Simulation summary

- Cs2Mg3W4O16 [I-42d, tetragonal], element: Mg: harmonic phonons in HSE06 (as a correction to r2SCAN's) (remark: relaxed again to an a axis 8% longer than its try's) upper edge divided by lower edge of the lowest-frequency gap in the HSE06 phonon spectrum (set to 1 without a gap) 1.27, HSE06 zero-point energy 67.8 meV/atom, vibrational entropy at 298 K (HSE06) 720 J/(mol K), isochoric phonon heat capacity at 298 K (harmonic, HSE06 hybrid functional) 468 J/(mol K), average vibrational frequency of Mg (HSE06) 364 1/cm, HSE06-calculated mean force constant of the magnesium sublattice 215 N/m
- Zr2RuCo3 [R-3m, rhombohedral]: PBEsol+DMFT Sommerfeld coefficient γ 22.188 mJ/(mol K²)
- Ca2(CN2)F2 [P-3m1]: a learned potential, harmonic, on a structure that the potential relaxed and DFT didn't MLIP ratio of the top to the bottom of the first phonon gap (1 if gapless) 1.49, MLIP zero-point energy E_ZPE 80.0 meV/atom, S_vib (298 K, MLIP) 135.1 J/(mol K)
- CaHfSb2 [R-3m, rhombohedral]: r2SCAN+rVV10, harmonic, at constant volume C_V(298 K) from r2SCAN harmonic phonons 96.4 J/(mol K)
- BaPd2InSb [P4/nmm, tetragonal]: r2SCAN+rVV10 E_above_hull 115 meV/atom, E_coh 4.05 eV per atom, density of states at the Fermi level 0.35 per eV per atom, band-structure Sommerfeld coefficient γ_band 4.05 mJ/(mol K²), calculated density 8.01 g/cc, SOC-corrected formation energy -0.740 eV per atom
- Co2TaSi3 [P-4m2, tetragonal]: PBEsol+DMFT Sommerfeld coefficient γ 6.174 mJ/(mol K²)
- Ba6Sr16Ca7 [I4/mmm, tetragonal]: r2SCAN E_above_hull 58 meV/atom, E_coh 1.87 eV per atom, density of states at the Fermi level 1.01 per eV per atom, band-structure Sommerfeld coefficient γ_band 68.7 mJ/(mol K²), calculated density 2.45 g/cc
- Sr2CaSnN [P4/mmm]: r2SCAN+rVV10 E_above_hull 28 meV/atom, E_coh 3.74 eV per atom, density of states at the Fermi level 0.57 per eV per atom, band-structure Sommerfeld coefficient γ_band 6.70 mJ/(mol K²), calculated density 4.35 g/cc, SOC-corrected formation energy -0.871 eV per atom